{"formula": "CuBTe2", "sg": "I-42d", "xc": "r2SCAN+rVV10", "G-modulus [GPa]": 47, "tensile modulus [GPa]": 118}
{"formula": "orthorhombic LaIrIn₂", "sg": "Cmcm", "xc": "r²SCAN", "optical reflectivity R at 450 nm [%]": 50, "optical reflectivity R at 550 nm [%]": 50, "optical reflectivity R at 633 nm [%]": 51, "optical reflectivity R at 650 nm [%]": 52}
{"formula": "rhombohedral Al₄C₃", "sg": "R3̄m", "case": "antisite C on the Al sublattice (CAl), 6c position, (x, y, z) = (0, 0, 0.13)", "xc": "r2SCAN with HSE06 band edges", "E_ZPL (hole capture, initial charge 0) [eV]": 1.93, "reorganization energy for hole capture by the q = 0 defect [eV]": 0.25, "mean phonon energy of the q → q + 1 hole-capture transition with q = 0 [meV]": 79, "lower bound on the HR factor for hole capture at charge 0": 3.2, "classical barrier height Eb for nonradiative h⁺ capture at q = 0 [eV]": 2.81, "vertical emission energy for radiative hole capture by the 0 state [eV]": 1.68}
{"formula": "monoclinic Ti₄Ni₂Pd₃", "sg": "C2/m", "xc": "r²SCAN", "plasma energy ħω_p [eV]": 2.98, "rms Fermi velocity ⟨v_F²⟩^(1/2) [×10⁵ m/s]": 2.32, "ρ0λ product [×10⁻¹⁶ Ω m²]": 14.7, "plasma frequency along the direction where it is lowest [eV]": 2.56, "highest plasma frequency ωp in any direction [eV]": 3.42, "electrical resistivity times electron mean free path (ρ·λ) for transport along the best axis [×10⁻¹⁶ Ω m²]": 13.3}